Simulation summary

| Formula | Space group | Functional | Layer net moment [μB per formula unit] | Layer thickness between outermost nuclei [Å] | Layer strain when freed [%] | Layer spacing in the crystal [Å] | Shortest contact between layers [Å] |
|---|---|---|---|---|---|---|---|
| PtFeBr6 | C2/c | r²SCAN+U+rVV10 | 4 | 2.91 | 0.0 | 5.99 | 3.76 |